First-principles data

[r2SCAN meta-GGA] Co2Ni9Pd [P4/mmm, tetragonal]: field gradient Vzz (Co) = 4.27 ×10²¹ V/m², field gradient's asymmetry (Co) = 0.00, quadrupole coupling size (Co) = 43.4 MHz, highest NQR line (Co) = 9.30 MHz
[r2SCAN meta-GGA] La2Y2Si2O [I4/mmm, tetragonal]: field gradient Vzz (La) = 3.99 ×10²¹ V/m², field gradient's asymmetry (La) = 0.00, quadrupole coupling size (La) = 19.9 MHz, highest NQR line (La) = 4.26 MHz, field gradient Vzz (Y) = -7.84 ×10²¹ V/m², field gradient's asymmetry (Y) = 0.25
[r2SCAN meta-GGA] Sc2Ta3C4 [C2/m, monoclinic]: field gradient Vzz (Sc) = -2.15 ×10²¹ V/m², field gradient's asymmetry (Sc) = 0.40, quadrupole coupling size (Sc) = 11.4 MHz, highest NQR line (Sc) = 2.41 MHz
[r2SCAN meta-GGA] Sc2CBi [R-3m]: field gradient Vzz (Sc) = 1.47 ×10²¹ V/m², field gradient's asymmetry (Sc) = 0.00, quadrupole coupling size (Sc) = 7.79 MHz, highest NQR line (Sc) = 1.67 MHz, field gradient Vzz (C) = 0.49 ×10²¹ V/m², field gradient's asymmetry (C) = 0.00
[r2SCAN meta-GGA] Nb6PdAu [Pm-3, cubic]: field gradient Vzz (Nb) = 7.99 ×10²¹ V/m², field gradient's asymmetry (Nb) = 0.21, quadrupole coupling size (Nb) = 61.8 MHz, highest NQR line (Nb) = 10.3 MHz, field gradient Vzz (Pd) = 0.00 ×10²¹ V/m², field gradient Vzz (Au) = 0.00 ×10²¹ V/m²
[r2SCAN meta-GGA] SrLaMg4 [F-43m, cubic]: field gradient Vzz (Sr) = 0.00 ×10²¹ V/m², field gradient Vzz (La) = 0.00 ×10²¹ V/m², field gradient Vzz (Mg) = 0.44 ×10²¹ V/m², field gradient's asymmetry (Mg) = 0.00, quadrupole coupling size (Mg) = 2.10 MHz, highest NQR line (Mg) = 0.631 MHz
[r2SCAN meta-GGA] Ba3CdPtO6 [R-3c, rhombohedral]: field gradient Vzz (Ba) = 9.84 ×10²¹ V/m², field gradient's asymmetry (Ba) = 0.86, quadrupole coupling size (Ba) = 56.2 MHz, highest NQR line (Ba) = 31.4 MHz, field gradient Vzz (Cd) = -10.2 ×10²¹ V/m², field gradient's asymmetry (Cd) = 0.00
[r²SCAN+U] BiCrWO6 [P42nm, tetragonal]: field gradient Vzz (Bi) = -13.0 ×10²¹ V/m², field gradient's asymmetry (Bi) = 0.76, quadrupole coupling size (Bi) = 132 MHz, highest NQR line (Bi) = 21.0 MHz, field gradient Vzz (Cr) = -1.65 ×10²¹ V/m², field gradient's asymmetry (Cr) = 0.46